Crystal	Symmetry	System	Theory	Migration barrier Em for 3D percolation [eV]
NbCrBa2S6	C2/m, No. 12	Va(S) migration, ion charge: -2, path: the easiest that leads in all three directions	r2SCAN on a learned potential's paths	0.89